Computed values

[r²SCAN] Sc3Au2Hg3 (space group P-62m, #189): energy above hull = 0.0 meV/atom, cohesive energy = 3.13 eV/atom, states at Fermi level = 0.70 per eV per atom, unenhanced Sommerfeld coefficient = 13.28 mJ/(mol K²), density = 11.38 g/cm³, formation energy with spin-orbit coupling = -0.656 eV/atom
[r²SCAN] Zn6InGa8 (space group R-3, #148): energy above hull = 86 meV/atom, cohesive energy = 2.18 eV/atom, states at Fermi level = 0.30 per eV per atom, unenhanced Sommerfeld coefficient = 10.5 mJ/(mol K²), density = 6.68 g/cm³
[r²SCAN] ScZrCo2 (space group P4/mmm, #123): energy above hull = 7 meV/atom, cohesive energy = 5.13 eV/atom, states at Fermi level = 0.39 per eV per atom, unenhanced Sommerfeld coefficient = 3.68 mJ/(mol K²), density = 6.56 g/cm³
[r²SCAN] Ca3Pd2Zn4 (space group C2/m, #12): energy above hull = 62 meV/atom, cohesive energy = 2.73 eV/atom, states at Fermi level = 0.57 per eV per atom, unenhanced Sommerfeld coefficient = 12.15 mJ/(mol K²), density = 5.25 g/cm³
[r²SCAN+U] Ba4Sr4Cu5Co3O24 (space group P1): energy above hull = 158 meV/atom, states at Fermi level = 0.46 per eV per atom, unenhanced Sommerfeld coefficient = 43.6 mJ/(mol K²), density = 6.24 g/cm³
[r²SCAN] MgPdPtAg (space group Pmmm, #47): energy above hull = 42 meV/atom, cohesive energy = 4.05 eV/atom, states at Fermi level = 0.37 per eV per atom, unenhanced Sommerfeld coefficient = 3.52 mJ/(mol K²), density = 11.42 g/cm³, formation energy with spin-orbit coupling = -0.443 eV/atom
[r²SCAN] ZrInAl2 (space group I-4m2, #119): energy above hull = 61 meV/atom, cohesive energy = 4.22 eV/atom, states at Fermi level = 0.30 per eV per atom, unenhanced Sommerfeld coefficient = 2.84 mJ/(mol K²), density = 5.69 g/cm³
[r²SCAN] TaMo4 (space group I4/mmm, #139): energy above hull = 0.0 meV/atom, cohesive energy = 6.21 eV/atom, states at Fermi level = 0.37 per eV per atom, unenhanced Sommerfeld coefficient = 4.40 mJ/(mol K²), density = 11.67 g/cm³, formation energy with spin-orbit coupling = -0.118 eV/atom
[r²SCAN] Y4RuAl (space group C2/c, #15): energy above hull = 60 meV/atom, cohesive energy = 4.69 eV/atom, states at Fermi level = 0.89 per eV per atom, unenhanced Sommerfeld coefficient = 12.54 mJ/(mol K²), density = 4.96 g/cm³
[r²SCAN] SrMgPt2Al (space group I-4m2, #119): energy above hull = 5 meV/atom, cohesive energy = 4.65 eV/atom, states at Fermi level = 0.39 per eV per atom, unenhanced Sommerfeld coefficient = 4.60 mJ/(mol K²), density = 8.56 g/cm³, formation energy with spin-orbit coupling = -0.926 eV/atom
[r²SCAN] Sc2TiAl3 (space group P6_3/mmc, #194): energy above hull = 42 meV/atom, cohesive energy = 4.34 eV/atom, states at Fermi level = 0.75 per eV per atom, unenhanced Sommerfeld coefficient = 10.68 mJ/(mol K²), density = 3.21 g/cm³
[r²SCAN] Ag4Te2Se (space group C2/m): energy above hull = 38 meV/atom, cohesive energy = 2.71 eV/atom, states at Fermi level = 0.15 per eV per atom, unenhanced Sommerfeld coefficient = 2.52 mJ/(mol K²), density = 7.51 g/cm³, formation energy with spin-orbit coupling = -0.059 eV/atom
[r²SCAN] Ni8Ga2B (space group Immm, #71): energy above hull = 103 meV/atom, cohesive energy = 4.65 eV/atom, states at Fermi level = 0.59 per eV per atom, unenhanced Sommerfeld coefficient = 15.3 mJ/(mol K²), density = 8.75 g/cm³
[r²SCAN] Y2MnSi2 (space group C2/m, #12): energy above hull = 0.0 meV/atom, cohesive energy = 4.94 eV/atom, states at Fermi level = 0.14 per eV per atom, unenhanced Sommerfeld coefficient = 1.65 mJ/(mol K²), density = 4.75 g/cm³
[r²SCAN] Ba2MgSn3 (space group Cm): energy above hull = 58 meV/atom, cohesive energy = 3.23 eV/atom, states at Fermi level = 0.10 per eV per atom, unenhanced Sommerfeld coefficient = 1.38 mJ/(mol K²), density = 5.12 g/cm³, formation energy with spin-orbit coupling = -0.641 eV/atom
[r²SCAN] Nb3Rh2Pt3 (space group Pmmm, #47): energy above hull = 60 meV/atom, cohesive energy = 6.52 eV/atom, states at Fermi level = 0.64 per eV per atom, unenhanced Sommerfeld coefficient = 12.16 mJ/(mol K²), density = 14.27 g/cm³, formation energy with spin-orbit coupling = -0.617 eV/atom
[r²SCAN] Y2Pd3Ge5 (space group Ibam, #72): energy above hull = 33 meV/atom, cohesive energy = 4.70 eV/atom, states at Fermi level = 0.31 per eV per atom, unenhanced Sommerfeld coefficient = 7.3 mJ/(mol K²), density = 7.72 g/cm³
[r²SCAN] Fe3Co3Ga2 (space group Pmmm, #47): energy above hull = 61 meV/atom, cohesive energy = 4.39 eV/atom, states at Fermi level = 0.36 per eV per atom, unenhanced Sommerfeld coefficient = 6.72 mJ/(mol K²), density = 8.55 g/cm³
[r²SCAN] Sc4C5 (space group Pbam, #55): energy above hull = 19 meV/atom, cohesive energy = 6.57 eV/atom, states at Fermi level = 0.31 per eV per atom, unenhanced Sommerfeld coefficient = 6.48 mJ/(mol K²), density = 3.45 g/cm³
[r²SCAN] FeNi4Zn3 (space group P4/mmm, #123): energy above hull = 18 meV/atom, cohesive energy = 3.66 eV/atom, states at Fermi level = 0.43 per eV per atom, unenhanced Sommerfeld coefficient = 8.16 mJ/(mol K²), density = 8.75 g/cm³
[r²SCAN] ScRuP (space group P-62m, #189): energy above hull = 0.0 meV/atom, cohesive energy = 5.86 eV/atom, states at Fermi level = 0.30 per eV per atom, unenhanced Sommerfeld coefficient = 2.10 mJ/(mol K²), density = 6.58 g/cm³
[r²SCAN] ZrPd2Pt (space group P4/mmm, #123): energy above hull = 7 meV/atom, cohesive energy = 5.83 eV/atom, states at Fermi level = 0.18 per eV per atom, unenhanced Sommerfeld coefficient = 1.72 mJ/(mol K²), density = 12.89 g/cm³, formation energy with spin-orbit coupling = -0.928 eV/atom
[r²SCAN] BaPdGa3 (space group Cmcm, #63): energy above hull = 5 meV/atom, cohesive energy = 3.55 eV/atom, states at Fermi level = 0.34 per eV per atom, unenhanced Sommerfeld coefficient = 4.05 mJ/(mol K²), density = 6.94 g/cm³
[r²SCAN] CaAu2InAl (space group P4/nmm, #129): energy above hull = 4 meV/atom, cohesive energy = 3.63 eV/atom, states at Fermi level = 0.38 per eV per atom, unenhanced Sommerfeld coefficient = 4.50 mJ/(mol K²), density = 8.78 g/cm³, formation energy with spin-orbit coupling = -0.671 eV/atom